DFT results

- (013) Ti3Mo3B4 surface (space group Amm2, No. 38): DFT (r2SCAN) surface formation energy 3.33 J/m2
- (100) PdAu4In surface (space group C2/m, No. 12), 13.0 Å film: PET-MAD-S 1.6 (machine-learned potential) surface formation energy 1.05 J/m2
- (20-1) Ir3Ge4 surface (space group C2/m, No. 12): DFT (r2SCAN) surface formation energy 1.25 J/m2
- (012) SrGeO3 surface (space group P2_1/c, No. 14), outermost layer O, subsurface 3 O: DFT (r2SCAN) surface formation energy 0.51 J/m2
- (11-20) TiS surface (space group P6_3/mmc, No. 194), 4.8 Å film: mBEEF (remark: doubtful: it includes the strain energy of another functional's geometry) surface formation energy 1.00 J/m2
- (100) Ti5N2 surface (space group C2/c, No. 15): DFT (r2SCAN) surface formation energy 2.35 J/m2
- (001) BiCuO2 surface (space group P2_1/m, No. 11): r²SCAN+rVV10 surface formation energy 0.34 J/m2
- ScNiRu (space group Imma), (011) surface, ending in half a plane of Ru over Sc: DFT (r2SCAN) surface formation energy 2.44 J/m2
- (011) TiGe2O6 surface (space group Pbcn, No. 60): DFT (r2SCAN) surface formation energy 1.34 J/m2
- Ba8AuIn2 (space group C2/m), (110) surface, 11.2 Å film: DFT (PBEsol) surface formation energy 0.48 J/m2
- (110) BaIr8P4 surface (space group I4/m, No. 87), 14.6 Å film: PET-OMat-S (machine-learned potential) surface formation energy 1.67 J/m2
- Mg6MnS8 (space group Fm-3m), (110) surface, ending in half a plane of S over half a plane of Mg, half a plane of S and Mg2MnS4: DFT (r2SCAN) surface formation energy 0.78 J/m2
- ScCuAu (space group I4mm), (110) surface, ending in ScCuAu over ScCuAu: DFT (r2SCAN) surface formation energy 1.27 J/m2
- (10-11) Zr4TlC2 surface (space group P6_3/mmc, No. 194): DFT (r2SCAN) surface formation energy 1.93 J/m2
- (100) BaPt2GeBi surface (space group P2_1/m, No. 11), 19.1 Å film: r²SCAN+SOC surface formation energy 0.62 J/m2
- Pb5Te4Se (space group R-3m), (10-14) surface: r²SCAN+rVV10 surface formation energy 0.44 J/m2